Calculated properties

PBE gives RbSc(SeO<sub>3</sub>)<sub>2</sub> (P6<sub>3</sub>mc) a formation energy of -1.7 eV per atom.
r2SCAN gives Zr<sub>6</sub>C<sub>5</sub>O (C2/m) a formation energy of -1.4 eV per atom.
r2SCAN predicts that CaMg3Sb2N6 (P1) (remark: doubtful: two programs disagree under PBEsol) has a formation energy of -0.5 eV per atom.
r2SCAN predicts that Ni<sub>3</sub>Zn (Pm-3m) has a formation energy of -0.1 eV per atom.
rSCAN predicts that Rh<sub>2</sub>TiGe (Fm-3m) has a formation energy of -0.7 eV per atom.
BEEF-vdW predicts that Zr<sub>2</sub>Ta<sub>2</sub>CoIrSi<sub>4</sub> (C222) has a formation energy of -0.5 eV per atom.
r2SCAN+rVV10 gives SnGeS<sub>3</sub> (P2<sub>1</sub>/c) a formation energy of -0.5 eV per atom.
r2SCAN+U gives CsTl<sub>2</sub>V<sub>3</sub>F<sub>12</sub> (R-3m) a formation energy of -2.9 eV per atom.